{"compound": "TiSi₃C₄", "space_group": "P3m1", "method": "MACE-MPA-0 (machine-learned potential)", "cell volume (8 atoms) [Å³]": 90.29}
{"compound": "PdSeS", "space_group": "Cc", "method": "r2SCAN meta-GGA", "unit cell volume [Å³]": 236.4, "number of formula units Z": 4}
{"compound": "Y₃FeAl₃Sn₂", "space_group": "P6̄2m", "method": "r2SCAN meta-GGA", "cell volume V [Å³]": 195.6, "number of formula units Z": 1}
{"compound": "Ba₃LaBi₂O₉", "space_group": "P3̄m1", "method": "r2SCAN meta-GGA", "unit cell volume (Z = 1) [Å³]": 257.4}
{"compound": "ScMg₂Sb", "space_group": "P4/mmm", "method": "r2SCAN meta-GGA", "unit cell volume [Å³]": 86.72, "number of formula units Z": 1}
{"compound": "KBa₃Ta₄O₁₂", "space_group": "Im3̄m", "method": "r2SCAN meta-GGA", "unit cell volume [Å³]": 538.8, "number of formula units Z": 2}
{"compound": "HfTiS₄", "space_group": "P2₁/m", "method": "MACE-MPA-0 (machine-learned potential)", "cell volume V (12 atoms) [Å³]": 229.6}
{"compound": "ReSTe", "space_group": "F4̄3m", "method": "DFT (PBEsol)", "cell volume (Z = 16) [Å³]": 1009}